Calculated properties

corundum-type indium(III) oxide (space group R-3c) | r2SCAN+rVV10 | conventional cell volume (hexagonal axes, Z = 6) 381.8 Å³
YGaN2 (space group Pmc21) | PET-OMat-S (machine-learned potential) | unit cell volume (8 atoms) 118.0 Å³
tetragonal ZrOs2 (space group I4/mmm) | r2SCAN | conventional cell volume (6 atoms) 99.12 Å³
diyttrium carbide electride (space group R-3m) | PBEsol | unit cell volume (hexagonal axes) 200.8 Å³ | number of atoms in the cell 9
orthorhombic K2PdH3Cl (space group Amm2) | r2SCAN | unit cell volume (14 atoms) 266.4 Å³
tetragonal Mg3In2O5F2 (space group I4/mmm) | SevenNet-l3i5 (machine-learned potential) | cell volume 324.4 Å³ | number of formula units Z 2
orthorhombic MnFeNi (space group Pmmm) | MACE-MPA-0 (machine-learned potential) | volume of the unit cell (Z = 2) 68.06 Å³
tetragonal BiSF (space group P4/nmm) | r2SCAN | unit cell volume (6 atoms) 107.6 Å³ | volume per atom 17.94 Å³
orthorhombic GaAlSbBi (space group Pmm2) | PBE | volume of the conventional unit cell 127.0 Å³ | number of formula units Z 1
Nb6PdGa (space group Pm-3) | revTPSS | conventional cell volume (Z = 1) 135.7 Å³
AlB2-type magnesium diboride | BEEF-vdW | cell volume V (Z = 1) 28.95 Å³
Fe5Si3 (space group Im-3m) | MACE-MPA-0 (machine-learned potential) | unit-cell volume 170.1 Å³ | number of formula units Z 2 | volume per atom 10.63 Å³